| compound | space group | theory | remark | E_form [eV atom⁻¹] |
|---|---|---|---|---|
| ScMgRhCu | F-43m | DFT (r2SCAN) | - | -0.5 |
| MgCu4P2 | P4_2/mnm, no. 136 | DFT (r2SCAN) | - | -0.3 |
| Mg4Pt2GaGe | P-6m2, no. 187 | hybrid DFT (HSE06) | doubtful: it includes the strain energy of another functional's geometry | -0.7 |
| La3AsO7 | Cmcm, no. 63 | DFT (r2SCAN) | - | -3.0 |